* Br3Li6N in P21/c: HSE06 calculated band gap 3.5 eV
* Hf2VS6 in R-3, at 3 GPa: HSE12s net moment 0.1 μB/atom